DFT results

According to DFT-PBEsol, Au1 Cl1 Cs1 I2 in I4/mmm, tetragonal has a cell volume (20 atoms) of 734.9 Å³. At the DFT-r2SCAN level, Al21 Pd8 in I4₁/a, tetragonal shows a unit cell volume of 1799 Å³, a number of formula units Z of 4 and a volume per atom of 15.51 Å³.